At the r2SCAN+rVV10 level, RbSb2O5F [Cm] shows a unit cell volume (Z = 2) of 304.4 Å³. According to r2SCAN+rVV10, Nb2Sn [Cmmm] has a unit cell volume (12 atoms) of 226.3 Å³. According to AM05, LaO2 [Fm-3m] has a unit cell volume of 183.6 Å³, a number of atoms in the cell of 12 and a volume per atom of 15.30 Å³. According to r2SCAN meta-GGA, In4AsSb3 [I-42m] has a unit cell volume of 535.7 Å³ and a number of formula units Z of 2. According to HSE06 hybrid DFT, YSi2 [P6/mmm] has a unit cell volume (3 atoms) of 56.76 Å³. According to PBE+D3(BJ), In6Se5S [Cm] has a unit cell volume (24 atoms) of 684.4 Å³. At the DFT (PBEsol) level, AlZrHf2C4 [Pmmm] shows a unit cell volume of 95.01 Å³ and a number of atoms in the cell of 8. At the r2SCAN+U level, Ru3CuO12 [R3c] shows a unit cell volume (hexagonal axes, 96 atoms) of 1787 Å³. According to r2SCAN+rVV10, NiB [Pnma] has a unit cell volume (8 atoms) of 62.99 Å³ and a volume per atom of 7.873 Å³. According to r2SCAN+D3(BJ)-ATM, SnNa2Cl4F2 [C2/m] has a unit cell volume (Z = 2) of 374.5 Å³. At the r2SCAN+rVV10 level, KTiO2 [P41212] shows a unit cell volume of 254.7 Å³ and a number of formula units Z of 4. At the DFT (PBEsol) level, Pb2MgSe2Te [P-3m1] shows a unit cell volume (Z = 1) of 163.7 Å³.